Computed values

Formula & Symmetry & Method & ω_p [eV] & Root mean square (RMS) electron velocity on the Fermi surface [×10⁵ m/s] & Interconnect figure of merit ρλ [×10⁻¹⁶ Ω m²] & Minimum plasma frequency [eV] & Largest principal plasma frequency [eV] & Resistivity × MFP along the best axis [×10⁻¹⁶ Ω m²] \\
\hline
Cu3Te2 & P4mm & r²SCAN & 3.76 & 5.43 & 20.3 & 2.86 & 4.14 & 17.5 \\